hybrid DFT (HSE06) predicts that N on O's site next to interstitial Cu in alpha-Al2O3 [R-3c] (remark: the host may rearrange around N_O–Cu_i(-2); the host may rearrange around Cu_i(-1)) has a binding energy of the complex for Fermi level at the conduction band minimum (energy cost of separating the pair) of 0.28 eV.
PBE0 gives Hf on Y's site next to a vacancy of Y in cubic Y2O3 [Ia-3] a binding energy of the complex for Hf_Y^+ + V_Y^3- -> (Hf_Y-V_Y)^2- (energy cost of separating the pair) of 1.05 eV.
hybrid DFT (HSE06) gives the Li interstitial complexed with a C atom occupying an O lattice site in α-quartz O2Si [#154] (remark: the host may rearrange around C_O–Li_i(+3); C_O–Li_i(+3) may not be converged) a binding energy of the complex for C_O^2+ + Li_i^+ -> (C_O-Li_i)^3+ (energy cost of separating the pair) of -1.68 eV.
hybrid DFT (HSE06) predicts that a Na atom occupying a Zn lattice site complexed with a Ga atom occupying a Zn lattice site in OZn (remark: a level of Na_Zn may be missing) has a binding energy of the complex for Ga_Zn^+ + Na_Zn^- -> (Ga_Zn-Na_Zn)^0 (energy cost of separating the pair) of 0.56 eV.
hybrid DFT (HSE06) predicts that the N self-interstitial complexed with a C atom occupying a Ga lattice site in GaN has a binding energy of the complex for Fermi level at the valence band maximum (energy cost of separating the pair) of 1.55 eV, a binding energy of the complex for Fermi level in the middle of the gap (energy cost of separating the pair) of 2.25 eV, a binding energy of the complex for Fermi level at the conduction band minimum (energy cost of separating the pair) of 3.65 eV and a binding energy of the complex for neutral defects (energy cost of separating the pair) of 4.25 eV.
hybrid DFT (HSE06) predicts that a Sn atom occupying a Ge lattice site complexed with an As atom occupying a Si lattice site in zinc-blende GeSi [#216] (ordered alloy structure) (remark: As_Si–Sn_Ge(+1) can rearrange into a lower defect; Sn_Ge(0) can rearrange into a lower defect) has a binding energy of the complex for Fermi level at the valence band maximum (energy cost of separating the pair) of 0.13 eV, a binding energy of the complex for Fermi level in the middle of the gap (energy cost of separating the pair) of 0.13 eV, a binding energy of the complex for Fermi level at the conduction band minimum (energy cost of separating the pair) of 0.13 eV and a binding energy of the complex for neutral defects (energy cost of separating the pair) of 0.13 eV.
DFT (r2SCAN) predicts that a vacancy on the O sublattice complexed with a vacancy on the Hf sublattice in HfO4Si [#141] (remark: v_Hf(-4) may not be converged) has a binding energy of the complex for V_Hf^4- + V_O^2+ -> (V_Hf-V_O)^2- (energy cost of separating the pair) of 3.78 eV and a binding energy of the complex for V_Hf^4- + V_O^+ -> (V_Hf-V_O)^3- (energy cost of separating the pair) of 2.65 eV.
hybrid DFT (HSE06) gives a vacancy on the Sc sublattice complexed with a Mg atom occupying a Sc lattice site in cubic O3Sc2 a binding energy of the complex for Mg_Sc^- + V_Sc^0 -> (Mg_Sc-V_Sc)^- (energy cost of separating the pair) of 0.32 eV.
PBE0 gives Hf on Al's site next to N on O's site in rhombohedral LaAlO3 [R-3c] a binding energy of the complex for Hf_Al^+ + N_O^+ -> (Hf_Al-N_O)^2+ (energy cost of separating the pair) of 0.02 eV and a binding energy of the complex for Hf_Al^+ + N_O^- -> (Hf_Al-N_O)^0 (energy cost of separating the pair) of 0.44 eV.
hybrid DFT (HSE06) gives a N atom occupying an O lattice site complexed with a Ga atom occupying a Sn lattice site in rutile O2Sn (remark: Ga_Sn–N_O(+4) may not be converged; N_O(+5) can rearrange into a lower defect; N_O(+5) may not be converged; the host may rearrange around N_O(+5)) a binding energy of the complex for Fermi level at the valence band maximum (energy cost of separating the pair) of 3.81 eV.
hybrid DFT (HSE06) predicts that the H interstitial complexed with a Be atom occupying an In lattice site in InP has a binding energy of the complex for Fermi level at the valence band maximum (energy cost of separating the pair) of 0.87 eV, a binding energy of the complex for Fermi level in the middle of the gap (energy cost of separating the pair) of 0.87 eV, a binding energy of the complex for Fermi level at the conduction band minimum (energy cost of separating the pair) of 0.82 eV and a binding energy of the complex for neutral defects (energy cost of separating the pair) of 2.23 eV.
DFT (r2SCAN) gives the N interstitial complexed with a Nb atom occupying a Hf lattice site in monoclinic HfO2 (remark: Nb_Hf–N_i can rearrange into a lower defect; N_i(-3) can rearrange into a lower defect; the host may rearrange around N_i(-3); N_i can rearrange into a lower defect) a binding energy of the complex for Nb_Hf^- + N_i^3- -> (Nb_Hf-N_i)^4- (energy cost of separating the pair) of -0.15 eV.
DFT (r2SCAN) gives Hf on Ga's site next to Hf on Ga's site in beta-Ga2O3 [C2/m] a binding energy of the complex for Hf_Ga^+ + Hf_Ga^+ -> (Hf_Ga-Hf_Ga)^2+ (energy cost of separating the pair) of -0.30 eV.
hybrid DFT (HSE06) predicts that F on O's site next to a vacancy of La in hexagonal La2O3 [P-3m1] (remark: the host may rearrange around F_O–v_La(+1); F_O–v_La can rearrange into a lower defect; the host may rearrange around v_La(0)) has a binding energy of the complex for Fermi level at the host's own trapped hole's level (energy cost of separating the pair) of 0.30 eV.
PBE0 predicts that a N atom occupying an O lattice site complexed with a F atom occupying an O lattice site in m-O2Zr (remark: F_O–N_O(+5) may not be converged) has a binding energy of the complex for F_O^+ + N_O^4+ -> (F_O-N_O)^5+ (energy cost of separating the pair) of -0.54 eV.
hybrid DFT (HSE06) gives C on Ge's site next to Sn on Ge's site in diamond-cubic Ge [Fd-3m] a binding energy of the complex for Fermi level at the valence band maximum (energy cost of separating the pair) of 0.32 eV, a binding energy of the complex for Fermi level in the middle of the gap (energy cost of separating the pair) of 0.32 eV, a binding energy of the complex for Fermi level at the conduction band minimum (energy cost of separating the pair) of 0.32 eV and a binding energy of the complex for neutral defects (energy cost of separating the pair) of 0.32 eV.